Simulation summary

Q: What does r2SCAN give for KLuBeS3 (Cmcm)?
A: The cell volume V (Z = 4) is 543.4 Å³ and the volume per atom is 22.64 Å³.

Task: estimate the PBEsol result for GaTi<sub>4</sub>SiC<sub>2</sub> (No. 187).
Answer: cell volume V 103.7 Å³ and number of atoms in the cell 8

Task: estimate the PBEsol result for SnGaMn (No. 139).
Answer: cell volume V 203.0 Å³ and number of formula units Z 4

Task: estimate the r2SCAN+rVV10 result for Ga<sub>2</sub>Th (No. 141).
Answer: cell volume V 263.3 Å³ and number of atoms in the cell 12

Q: What does SevenNet-0 (machine-learned potential) give for CdMnSe2 (P3m1)?
A: The cell volume V is 111.7 Å³ and the number of formula units Z is 1.

Task: estimate the MS1 result for InAg<sub>7</sub> (No. 225).
Answer: cell volume V 560.4 Å³ and number of formula units Z 4

Q: What does PBEsol give for CsCa2TaO5 (Immm)?
A: The cell volume V (18 atoms) is 266.6 Å³ and the volume per atom is 14.81 Å³.

Q: What does WC give for LiH2OCl (Cmcm)?
A: The cell volume V is 428.6 Å³, the number of formula units Z is 8 and the volume per atom is 10.71 Å³.

Task: estimate the PET-OMat-S (machine-learned potential) result for IrNb<sub>3</sub>Ru<sub>6</sub>Cu<sub>6</sub> (No. 156).
Answer: cell volume V (16 atoms) 226.4 Å³

Q: What does r2SCAN give for Ga<sub>3</sub>NiCo<sub>2</sub> (No. 65)?
A: The cell volume V is 141.5 Å³ and the number of formula units Z is 2.

Task: estimate the WC result for W6ZnSiSe6 (P-6).
Answer: cell volume V (Z = 1) 256.9 Å³ and volume per atom 18.35 Å³

Task: estimate the SevenNet-l3i5 (machine-learned potential) result for Ru<sub>2</sub>BaO<sub>6</sub> (No. 162).
Answer: cell volume V 137.0 Å³ and number of atoms in the cell 9

Task: estimate the PBEsol result for rock-salt gadolinium mononitride.
Answer: cell volume V (Z = 4) 119.4 Å³

Q: What does r2SCAN+D3(BJ)-ATM give for rock-salt zirconium monocarbide (No. 225)?
A: The cell volume V is 103.9 Å³ and the number of formula units Z is 4.

Task: estimate the r2SCAN+D3(BJ) result for tetrafluorosilane (SiF<sub>4</sub>) (No. 217) (remark: doubtful: two programs disagree under rev-vdW-DF2).
Answer: cell volume V 142.4 Å³ and number of atoms in the cell 10

Q: What does AM05 give for CrS (C2/c)?
A: The cell volume V (Z = 4) is 101.9 Å³.